DFT results

| formula | space group | method | result |
|---|---|---|---|
| MnFe2 | Cmcm | r2SCAN meta-GGA | electrons per atom (filled shells, Mn 3d) 5.7; band centre from the Fermi level (filled shells, Mn 3d) -2.44 eV; electrons per atom (filled shells, Fe 3d) 6.7; band centre from the Fermi level (filled shells, Fe 3d) -2.69 eV |
| SrMgPdCu | R3m | r2SCAN meta-GGA | electrons per atom (filled shells, Pd 4d) 9.7; band centre from the Fermi level (filled shells, Pd 4d) -2.98 eV; electrons per atom (filled shells, Cu 3d) 9.9; band centre from the Fermi level (filled shells, Cu 3d) -2.79 eV |
| tetragonal Sm$_4$Co$_3$Ga$_{16}$ | P4/mmm | r2SCAN meta-GGA | electrons per atom (filled shells, Ga 4p) 2.0; band centre from the Fermi level (filled shells, Ga 4p) -3.34 eV |
| orthorhombic SrHo$_2$CuO$_5$ | Pnma | r2SCAN+U | electrons per atom (filled shells, Ho 5d) 1.3; band centre from the valence band top (filled shells, Ho 5d) -2.86 eV; electrons per atom (filled shells, Cu 3d) 9.2; band centre from the valence band top (filled shells, Cu 3d) -3.56 eV; electrons per atom (filled shells, O 2p) 5.1; band centre from the valence band top (filled shells, O 2p) -2.10 eV |
| cubic Pr$_3$Rh$_4$Pb$_{13}$ | Pm$\bar{3}$n | r2SCAN meta-GGA | electrons per atom (filled shells, Pr 5d) 2.1; band centre from the Fermi level (filled shells, Pr 5d) -2.44 eV; electrons per atom (filled shells, Rh 4d) 8.4; band centre from the Fermi level (filled shells, Rh 4d) -2.52 eV; electrons per atom (filled shells, Pb 6s) 1.6; band centre from the Fermi level (filled shells, Pb 6s) -8.71 eV |
| CaIrF5 | C2/c | r2SCAN meta-GGA | electrons per atom (filled shells, Ir 5d) 6.9; band centre from the valence band top (filled shells, Ir 5d) -2.12 eV; electrons per atom (filled shells, F 2p) 5.7; band centre from the valence band top (filled shells, F 2p) -5.35 eV |
| Ag6Ga2Al3 | R-3m | r2SCAN meta-GGA | electrons per atom (filled shells, Al 3p) 2.4; band centre from the Fermi level (filled shells, Al 3p) -4.05 eV |
| orthorhombic La$_3$As$_2$O | Pnma | r2SCAN+rVV10 | electrons per atom (filled shells, La 5d) 1.8; band centre from the Fermi level (filled shells, La 5d) -3.18 eV; electrons per atom (filled shells, La 4f) 0.2; band centre from the Fermi level (filled shells, La 4f) -2.85 eV; electrons per atom (filled shells, As 4s) 1.5; band centre from the Fermi level (filled shells, As 4s) -10.58 eV |
| tetragonal Ni$_6$InAs | P4/mmm | r2SCAN meta-GGA | electrons per atom (filled shells, Ni 3d) 8.9; band centre from the Fermi level (filled shells, Ni 3d) -1.82 eV; electrons per atom (filled shells, In 5s) 1.3; band centre from the Fermi level (filled shells, In 5s) -6.77 eV; electrons per atom (filled shells, In 5p) 2.4; band centre from the Fermi level (filled shells, In 5p) -4.12 eV |
| orthorhombic Sc$_3$Sb$_2$Te | Immm | r2SCAN+rVV10 | electrons per atom (filled shells, Te 5s) 1.7; band centre from the Fermi level (filled shells, Te 5s) -12.68 eV; electrons per atom (filled shells, Te 5p) 4.7; band centre from the Fermi level (filled shells, Te 5p) -4.30 eV |
| RbLi2Ga2(BO3)3 | P2/c, no. 13 | r2SCAN meta-GGA | electrons per atom (filled shells, B 2p) 1.0; band centre from the valence band top (filled shells, B 2p) -4.31 eV; electrons per atom (filled shells, O 2p) 5.0; band centre from the valence band top (filled shells, O 2p) -2.75 eV |
| monoclinic C$_6$H$_8$N$_2$O$_2$ | P2$_1$/c | r2SCAN+rVV10 | electrons per atom (filled shells, N 2p) 2.3; band centre from the valence band top (filled shells, N 2p) -7.26 eV |
| Co5Ni | C2/m | r2SCAN meta-GGA | electrons per atom (filled shells, Co 3d) 7.7; band centre from the Fermi level (filled shells, Co 3d) -2.99 eV; electrons per atom (filled shells, Ni 3d) 8.8; band centre from the Fermi level (filled shells, Ni 3d) -2.46 eV |
| monoclinic SnN$_2$Se$_2$ | C2/m | r2SCAN+rVV10 | electrons per atom (filled shells, Sn 5s) 1.2; band centre from the valence band top (filled shells, Sn 5s) -7.34 eV; electrons per atom (filled shells, Sn 5p) 1.6; band centre from the valence band top (filled shells, Sn 5p) -2.99 eV; electrons per atom (filled shells, N 2p) 3.0; band centre from the valence band top (filled shells, N 2p) -5.78 eV |
| tetragonal GeF$_3$ | P4$_2$/mcm | r2SCAN meta-GGA | electrons per atom (filled shells, Ge 4s) 1.2; band centre from the valence band top (filled shells, Ge 4s) -4.86 eV; electrons per atom (filled shells, Ge 4p) 0.7; band centre from the valence band top (filled shells, Ge 4p) -4.85 eV; electrons per atom (filled shells, F 2p) 5.6; band centre from the valence band top (filled shells, F 2p) -3.17 eV |
| tetragonal ordered CaNi$_2$Sn$_{0.5}$Ge$_{1.5}$ | P$\bar{4}$m2 | r2SCAN meta-GGA | electrons per atom (filled shells, Ge 4s) 1.6; band centre from the Fermi level (filled shells, Ge 4s) -8.97 eV; electrons per atom (filled shells, Ge 4p) 3.3; band centre from the Fermi level (filled shells, Ge 4p) -3.27 eV |
| Rb5TaTl2As4 | Pnma | r2SCAN+rVV10 | electrons per atom (filled shells, Rb 4p) 6.0; band centre from the valence band top (filled shells, Rb 4p) -11.74 eV; electrons per atom (filled shells, Ta 5d) 3.8; electrons per atom (filled shells, Tl 6s) 1.7; band centre from the valence band top (filled shells, Tl 6s) -5.10 eV; electrons per atom (filled shells, Tl 6p) 1.7 |
| tetragonal ordered ZrSn$_{0.5}$Si$_{0.5}$Te | P$\bar{4}$m2 | r2SCAN meta-GGA | electrons per atom (filled shells, Si 3p) 2.9; band centre from the Fermi level (filled shells, Si 3p) -3.36 eV; electrons per atom (filled shells, Te 5s) 1.7; band centre from the Fermi level (filled shells, Te 5s) -12.16 eV; electrons per atom (filled shells, Te 5p) 4.3; band centre from the Fermi level (filled shells, Te 5p) -3.86 eV |
| triclinic C$_7$H$_3$O$_2$N$_2$Cl | P$\bar{1}$ | r2SCAN+rVV10 | electrons per atom (filled shells, N 2p) 2.6; band centre from the valence band top (filled shells, N 2p) -4.17 eV; electrons per atom (filled shells, Cl 3p) 5.0; band centre from the valence band top (filled shells, Cl 3p) -2.75 eV |
| orthorhombic Hf$_3$RhCu$_2$ | Cmmm | r2SCAN meta-GGA | electrons per atom (filled shells, Hf 5d) 3.1; band centre from the Fermi level (filled shells, Hf 5d) -2.55 eV; electrons per atom (filled shells, Rh 4d) 8.3; band centre from the Fermi level (filled shells, Rh 4d) -3.43 eV; electrons per atom (filled shells, Cu 3d) 9.6; band centre from the Fermi level (filled shells, Cu 3d) -3.54 eV |
| YRhGa | Pnma | r2SCAN meta-GGA | electrons per atom (filled shells, Ga 4p) 2.2; band centre from the Fermi level (filled shells, Ga 4p) -2.72 eV |
| Ti3GeC2 | P63/mmc | r2SCAN meta-GGA | electrons per atom (filled shells, Ti 3d) 2.8; band centre from the Fermi level (filled shells, Ti 3d) -2.99 eV; electrons per atom (filled shells, Ge 4s) 1.5; band centre from the Fermi level (filled shells, Ge 4s) -8.78 eV; electrons per atom (filled shells, Ge 4p) 2.9; band centre from the Fermi level (filled shells, Ge 4p) -3.24 eV |
| triclinic C$_6$H$_{10}$INO$_2$ | P$\bar{1}$ | r2SCAN+rVV10 | electrons per atom (filled shells, C 2p) 2.7; band centre from the valence band top (filled shells, C 2p) -4.73 eV; electrons per atom (filled shells, H 1s) 0.7; band centre from the valence band top (filled shells, H 1s) -4.95 eV; electrons per atom (filled shells, O 2p) 4.5; band centre from the valence band top (filled shells, O 2p) -3.41 eV |
| orthorhombic Cs$_2$AmBr$_5$ | Pnma | r2SCAN+rVV10 | electrons per atom (filled shells, Cs 5p) 6.0; band centre from the valence band top (filled shells, Cs 5p) -7.56 eV; electrons per atom (filled shells, Am 6d) 1.9; electrons per atom (filled shells, Am 5f) 6.3; band centre from the valence band top (filled shells, Am 5f) -0.84 eV; electrons per atom (filled shells, Br 4p) 5.5 |